{"compound": "hexagonal NiSb", "system": "20 GPa", "method": "DFT (LDA)", "density of states within about 0.2 eV of the Fermi energy [states/eV per atom]": 0.402, "mean Fermi speed [10⁵ m/s]": 7.078}
{"compound": "rutile RhO₂", "method": "DFT-PBE", "density of states within about 0.2 eV of the Fermi energy [states/eV per atom]": 0.653}
{"compound": "CsCl-type RuSi", "method": "DFT-PBEsol", "remark": "doubtful", "density of states within about 0.2 eV of the Fermi energy [states/eV per atom]": 0.126}
{"compound": "YZn", "space_group": "Pm-3m", "system": "on the lattice of YCd", "method": "WC", "density of states within about 0.2 eV of the Fermi energy [states/eV per atom]": 1.133, "mean Fermi speed [10⁵ m/s]": 3.188}
{"compound": "NbMo", "space_group": "Cmme", "method": "DFT-r2SCAN", "density of states within about 0.2 eV of the Fermi energy [states/eV per atom]": 0.634, "mean Fermi speed [10⁵ m/s]": 6.318}
{"compound": "B2 CoAl", "space_group": "Pm3̄m, #221", "system": "(001) in-plane biaxial strain of -0.5%", "method": "rVV10", "density of states within about 0.2 eV of the Fermi energy [states/eV per atom]": 0.436, "mean Fermi speed [10⁵ m/s]": 2.798, "isotropically averaged Drude plasma energy [eV]": 3.939, "basal-plane Drude plasma energy ħω_p [eV]": 3.911, "c-axis Drude plasma frequency [eV]": 3.995, "direction-averaged ρλ [10⁻¹⁶ Ω m²]": 17.38}
{"compound": "ordered Mo₀.₅W₀.₅C", "space_group": "P6̄m2, #187", "method": "DFT-PBE", "density of states within about 0.2 eV of the Fermi energy [states/eV per atom]": 0.168}
{"compound": "NbMo₅Pt₂", "space_group": "P4̄m2, #115", "method": "DFT-r2SCAN", "density of states within about 0.2 eV of the Fermi energy [states/eV per atom]": 1.051}
{"compound": "TaW₂Ti", "space_group": "Pmmm, #47", "method": "DFT-PBE", "density of states within about 0.2 eV of the Fermi energy [states/eV per atom]": 1.229, "mean Fermi speed [10⁵ m/s]": 4.538}
{"compound": "Ti₂CO", "space_group": "R3̄m, #166", "method": "DFT-r2SCAN", "density of states within about 0.2 eV of the Fermi energy [states/eV per atom]": 0.412, "mean Fermi speed [10⁵ m/s]": 4.721, "Voigt–Reuss–Hill shear modulus [GPa]": 145.8, "VRH-averaged elastic modulus E [GPa]": 363.3, "elastic constant C11 [GPa]": 438.8, "elastic constant C12 [GPa]": 145.5}
{"compound": "α-MoB2", "space_group": "P6/mmm", "method": "DFT-PBEsol", "density of states within about 0.2 eV of the Fermi energy [states/eV per atom]": 0.483, "mean Fermi speed [10⁵ m/s]": 6.580, "isotropically averaged Drude plasma energy [eV]": 8.335, "basal-plane Drude plasma energy ħω_p [eV]": 7.968, "c-axis Drude plasma frequency [eV]": 9.026, "direction-averaged ρλ [10⁻¹⁶ Ω m²]": 5.155}
{"compound": "YAgSn", "space_group": "P6₃mc, #186", "method": "PBEsol+SOC", "density of states within about 0.2 eV of the Fermi energy [states/eV per atom]": 0.169}
{"compound": "Nb₂W₃C₂N₃", "space_group": "P6̄m2, #187", "system": "(0001) in-plane biaxial strain of +2%", "method": "RPBE", "density of states within about 0.2 eV of the Fermi energy [states/eV per atom]": 0.268}
{"compound": "TiB2", "space_group": "P6/mmm", "system": "on the lattice of MgB2", "method": "DFT-PBE", "density of states within about 0.2 eV of the Fermi energy [states/eV per atom]": 0.141, "isotropically averaged Drude plasma energy [eV]": 3.462, "basal-plane Drude plasma energy ħω_p [eV]": 3.477, "c-axis Drude plasma frequency [eV]": 3.430, "direction-averaged ρλ [10⁻¹⁶ Ω m²]": 24.12, "ρ0λ within the basal plane [10⁻¹⁶ Ω m²]": 23.54}
{"compound": "ScP2", "space_group": "P6/mmm", "method": "DFT-r2SCAN", "density of states within about 0.2 eV of the Fermi energy [states/eV per atom]": 0.431, "mean Fermi speed [10⁵ m/s]": 8.771, "isotropically averaged Drude plasma energy [eV]": 7.774, "basal-plane Drude plasma energy ħω_p [eV]": 8.855, "c-axis Drude plasma frequency [eV]": 4.947, "direction-averaged ρλ [10⁻¹⁶ Ω m²]": 7.934}
{"compound": "CaNi₂As₂", "space_group": "I4/mmm, #139", "method": "vdW-DF", "density of states within about 0.2 eV of the Fermi energy [states/eV per atom]": 0.595}